PET-OMat-S (machine-learned potential) predicts that V3Ir5 (space group Amm2) has a lowest Γ-point phonon frequency excluding acoustic modes (imaginary reported as negative) of 87.33 cm-1. MACE-MPA-0 (machine-learned potential) predicts that YAgSe2 (space group P2/m) has a lowest Γ-point phonon frequency excluding acoustic modes (imaginary reported as negative) of 36.94 cm-1. Stillinger-Weber (force field) gives ordered ZnS0.4Se0.4Te0.2 (space group R3m) a lowest Γ-point phonon frequency excluding acoustic modes (imaginary reported as negative) of 46.76 cm-1. HSE06+D3(BJ) gives TiTeHBr (space group R3m) a lowest Γ-point phonon frequency excluding acoustic modes (imaginary reported as negative) of 115.8 cm-1.